Computed values

[AM05] tetragonal Au₄Mn₃ (space group I4/mmm, #139) (remark: not the ground state): magnetic moment = 11.30 μB per formula unit
[sX-LDA] KGeVCl6 (space group P312) (remark: another spin order may be lower): magnetic moment = 2.00 μB per formula unit
[HSE] tetragonal LaMg₂N₄P (space group I-42m, #121): magnetic moment = 0.00 μB per formula unit
[r²SCAN] hexagonal InPt₂Sb (space group P-6m2, #187): magnetic moment = 0.00 μB per formula unit
[GGA-PBEsol] tetragonal Al₂BeC₂ (space group I-42d, #122): magnetic moment = 0.00 μB per formula unit
[r2SCAN+D3(BJ)-ATM] Ti4Pd3Au (space group Pm) (remark: another spin order may be lower): magnetic moment = 2.46 μB per formula unit
[r²SCAN] tetragonal HfNiOs₂ (space group P4/mmm, #123): magnetic moment = 0.00 μB per formula unit
[r2SCAN+rVV10] orthorhombic CdGa₃LiSb₄ (space group I222, #23): magnetic moment = 0.00 μB per formula unit
[r2SCAN+D4] monoclinic BiBr₆Y (space group C2/m, #12): magnetic moment = 0.00 μB per formula unit
[r²SCAN] trigonal Cu₂Rh₃Sb (space group P-3m1, #164): magnetic moment = 0.00 μB per formula unit
[r2SCAN+rVV10] tetragonal SeSi₂TeZr₂ (space group P4mm, #99): magnetic moment = 0.00 μB per formula unit
[r2SCAN+U] monoclinic CuF₈V (space group P2/c, #13) (remark: the magnetic order is undecided): magnetic moment = 2.0 μB per formula unit